DFT results

r2SCAN+rVV10 run on Ag2AlGeSe4 [No. 82] finished: magnitude of the Ge quadrupole coupling constant = 2.50 MHz, highest zero-field quadrupole resonance frequency of the Ge nuclei = 0.417 MHz, principal component of the electric field gradient at the selenium site = 16.6 ×10²¹ V/m², EFG asymmetry (Se) = 0.81
r2SCAN run on Sc2ZnAl5 [No. 55] finished: magnitude of the Zn quadrupole coupling constant = 8.07 MHz, highest zero-field quadrupole resonance frequency of the Zn nuclei = 2.42 MHz
r2SCAN run on LuPd2Ge [Pnma] finished: magnitude of the Pd quadrupole coupling constant = 76.3 MHz, highest zero-field quadrupole resonance frequency of the Pd nuclei = 21.5 MHz, principal component of the electric field gradient at the germanium site = 5.21 ×10²¹ V/m², EFG asymmetry (Ge) = 0.45, magnitude of the Ge quadrupole coupling constant = 24.7 MHz, highest zero-field quadrupole resonance frequency of the Ge nuclei = 4.04 MHz
r2SCAN+U run on KBaFeF6 [No. 149] finished: magnitude of the Ba quadrupole coupling constant = 1.68 MHz, highest zero-field quadrupole resonance frequency of the Ba nuclei = 0.839 MHz, principal component of the electric field gradient at the iron site = 0.148 ×10²¹ V/m², EFG asymmetry (Fe) = 0.00, principal component of the electric field gradient at the fluorine site = 6.76 ×10²¹ V/m², EFG asymmetry (F) = 0.23
r2SCAN run on BaCa2Pd2 [No. 12] finished: magnitude of the Ca quadrupole coupling constant = 2.48 MHz, highest zero-field quadrupole resonance frequency of the Ca nuclei = 0.481 MHz, principal component of the electric field gradient at the palladium site = 6.47 ×10²¹ V/m², EFG asymmetry (Pd) = 0.10, magnitude of the Pd quadrupole coupling constant = 103 MHz, highest zero-field quadrupole resonance frequency of the Pd nuclei = 30.9 MHz
r2SCAN run on CaIrN [No. 131] finished: magnitude of the N quadrupole coupling constant = 2.45 MHz, highest zero-field quadrupole resonance frequency of the N nuclei = 1.88 MHz
r2SCAN run on ScHfZn2 [No. 123] finished: magnitude of the Hf quadrupole coupling constant = 787 MHz, highest zero-field quadrupole resonance frequency of the Hf nuclei = 169 MHz, principal component of the electric field gradient at the zinc site = 1.78 ×10²¹ V/m², EFG asymmetry (Zn) = 0.70, magnitude of the Zn quadrupole coupling constant = 5.25 MHz, highest zero-field quadrupole resonance frequency of the Zn nuclei = 1.46 MHz
r2SCAN+U run on LaNiF5 [C2/c] finished: magnitude of the Ni quadrupole coupling constant = 18.1 MHz, highest zero-field quadrupole resonance frequency of the Ni nuclei = 9.12 MHz